According to SevenNet-l3i5+D3(BJ) (machine-learned potential), monoclinic Cd4HfO8Si [P2/m] has a conventional cell volume (Z = 1) of 169.5 Å³ and a volume per atom of 12.11 Å³. At the MACE-MPA-0 (machine-learned potential) level, rhombohedral F2LuSe2Y [R-3m] shows a volume of the unit cell (hexagonal axes) of 384.7 Å³ and a number of formula units Z of 3. At the r²SCAN level, Ge2MoN4 [P-6m2] shows a cell volume of 160.6 Å³ and a number of formula units Z of 2. At the r²SCAN level, cubic Ho-Ag-In compound HoAg2In [Fm-3m] shows a cell volume (Z = 4) of 330.9 Å³. According to PET-OMat-S (machine-learned potential), trigonal barium calcium silver arsenide BaCaAg2As2 [P-3m1] has a cell volume V (6 atoms) of 152.7 Å³ and a volume per atom of 25.46 Å³. According to r2SCAN+rVV10, monoclinic lanthanum yttrium oxide LaY7O12 [C2/c] has a unit cell volume of 1218 Å³ and a number of formula units Z of 4. According to r2SCAN0, hexagonal B2O3 [P6_1] has a unit cell volume (30 atoms) of 211.5 Å³. At the r2SCAN+U level, rhombohedral cesium barium vanadium oxide Cs4BaV6O18 [R3c] shows a conventional cell volume (hexagonal axes) of 3376 Å³ and a number of atoms in the cell of 174. According to optB86b-vdW, hexagonal Dy-Sc compound Dy2Sc [P6_3/mmc] has a unit-cell volume (Z = 2) of 167.5 Å³ and a volume per atom of 27.91 Å³. According to GGA-PBEsol, tetragonal Ir-Pd-Ga compound Ir2PdGa3 [P4/mmm] has a volume of the unit cell (Z = 1) of 83.95 Å³. At the SevenNet-0 (machine-learned potential) level, tetragonal CaLuSSe [P4mm] shows a unit cell volume of 181.8 Å³ and a number of atoms in the cell of 8. According to GGA-PBEsol, orthorhombic AsGa3P2 [Pmm2] has a unit cell volume of 251.0 Å³ and a number of atoms in the cell of 12. At the HSE level, monoclinic MnNaNdO6W [Pc] shows a volume of the unit cell (Z = 2) of 245.2 Å³ and a volume per atom of 12.26 Å³. According to HSE, tetragonal rubidium sodium zinc arsenide RbNaZn2As2 [P4mm] has a unit cell volume of 150.1 Å³ and a number of formula units Z of 1. According to GGA-PBE, trigonal CSi [P3m1] has a cell volume V (10 atoms) of 105.5 Å³ and a volume per atom of 10.55 Å³. At the r2SCAN+rVV10 level, zinc blende ILi shows a volume of the unit cell (Z = 4) of 256.6 Å³. According to r²SCAN, tetragonal AgIn3Mn3PdRh4 [I-4m2] has a conventional cell volume (Z = 2) of 380.2 Å³ and a volume per atom of 15.84 Å³. According to GGA-PBEsol, orthorhombic Bi-Cu-Sn compound BiCu2Sn [Pmmn] has a unit cell volume (Z = 2) of 164.0 Å³ and a volume per atom of 20.50 Å³. According to r²SCAN, LiRuIn2 [Fm-3m] has a conventional cell volume of 270.1 Å³ and a number of formula units Z of 4. According to r²SCAN, tetragonal tungsten molybdenum boride WMoB [P4/mbm] has a unit cell volume (12 atoms) of 146.5 Å³. According to SevenNet-0+D3(BJ) (machine-learned potential), monoclinic GeN2OSi [Cc] has a conventional cell volume of 256.8 Å³ and a number of formula units Z of 4. At the r2SCAN+U level, triclinic Li3Ni8O20Si4 [P-1] shows a cell volume V of 317.8 Å³ and a number of formula units Z of 1. According to GGA-PBEsol, TiMoSi [Pnma] has a volume of the conventional unit cell of 178.4 Å³ and a number of formula units Z of 4. At the MACE-MPA-0 (machine-learned potential) level, Hf2Ti4SiGeO16 [I222] shows a unit-cell volume of 568.3 Å³, a number of formula units Z of 2 and a volume per atom of 11.84 Å³.